According to r²SCAN+U+rVV10, CuBe2Cl6 (copper beryllium chloride) in C2/c has a NN Be–Cl separation of 2.02 Å and a NN Cu–Cl separation of 2.28 Å.

At the HSE06 level, pyrochlore Y2Pt2O7 (elements: metals) shows a ΔE for the lowest-energy site swap of two unlike atoms of 3.84 eV.

According to r²SCAN-L, neutral antisite vanadium on the Hf sublattice in HfV3Ga2N2 (hafnium vanadium gallium nitride) in P3m1 (32-atom cell) has an electronic DOS in a window of about ±0.4 eV centered on the Fermi energy of 0.719 states/eV per atom.

At the r²SCAN and HSE06 level, SrCaCuO3 in Imm2 shows a high-frequency dielectric constant ε_∞ of 4.19, a lattice contribution to the static dielectric constant of 10.1, an optical index n of 2.05, a linear birefringence of 0.326, a R (below E_g) of 0.118 and an electronic polarisability of 9.95 Å³ per formula unit.

According to r²SCAN+D3, RhPBr2 in P3m1 has an interlayer sliding barrier of 0.75 meV/Å² and an energy barrier for interlayer sliding at the more resistant gap if two exist of 0.75 meV/Å².

At the r²SCAN+rVV10 level, Tl2BiSbS4 in Imma shows a real part of the dielectric function at 633 nm of 21 and an imaginary part of the dielectric function at 633 nm of 12.

According to r2SCAN, B on Si's site next to C on N's site in Si2N2O in Cmc21 (remark: B_Si–C_N can rearrange into a lower defect) has an E_bind (B_{Si}⁰ + C_{N}⁰ → (B_{Si}–C_{N})⁰, positive = bound) of 0.58 eV, an E_bind (B_{Si}¹⁻ + C_{N}⁰ → (B_{Si}–C_{N})¹⁻, positive = bound) of 0.31 eV and an E_bind (B_{Si}¹⁻ + C_{N}¹⁻ → (B_{Si}–C_{N})²⁻, positive = bound) of -1.08 eV.

At the HSE06+SOC level, the germanium/Zn0.375Cd0.625S0.625Se0.375 heterojunction, (110) orientation, at the in-plane lattice constant of GaAs (remark: this method failed a lab check: barrier for electrons) shows a CBO (Zn0.375Cd0.625S0.625Se0.375 − Ge) of -0.323 eV.

According to r2SCAN, Ni2RuInC (nickel ruthenium indium carbide) in P4/mmm has an interband ε_2 at 3 eV of 7.0 and an interband ε_2 at 5 eV of 11.

According to HSE06, Cd2Zn3InGa4As5S5 in Pm (remark: or more) has a maximum effective mass of holes over all directions with the HSE06 hybrid functional of 50 m0.

At the r2SCAN level, the Zr-Ag-In compound Zr4AgIn3 in I4/mmm shows a spectral reflectance R(λ) at 450 nm of 46 %, a spectral reflectance R(λ) at 550 nm of 45 %, a spectral reflectance R(λ) at 633 nm of 45 % and a spectral reflectance R(λ) at 650 nm of 46 %.

At the r²SCAN+rVV10 level, NaBaP (sodium barium phosphide) in P-62m shows an rms atomic displacement of sodium per Cartesian direction at 298 K of 0.134 Å, an rms atomic displacement of barium per Cartesian direction at 298 K of 0.108 Å and an rms atomic displacement of phosphorus per Cartesian direction at 298 K of 0.104 Å.

In the lab, Gd3Ga5O12 (Ia-3d) shows a band gap of 5.7 eV (garnet, 298 K). According to vdW-DF2, Gd3Ga5O12 (gadolinium gallium oxide) in Ia-3d has a computed band gap of 2.81 eV.

At the r²SCAN+U level, Mg2NiWO6 (magnesium nickel tungsten oxide) in P21/c shows a magnetic moment per atom of 0.00 μ_B/atom.

At the r²SCAN+DMFT at 600 K with a fixed double counting level, ZrFe5Si3 in P21/m (double counting: fixed, bands: r2scan, kelvin: 600) shows a smaller of the magnetic-ion shares of the valence and conduction band edge states in DMFT, taken as 0 when no gap exists or a wide band sets it of 0.00 % and a mean long-time local moment on iron in dynamical mean-field theory of 0.80 μB.

At the r²SCAN+U level, the (10-11) surface plane of Sr6Ni5O15 (strontium nickel oxide) in R32 (terminated by O over SrNi, from the bulk band edges) shows a surface ionization potential of 4.52 eV.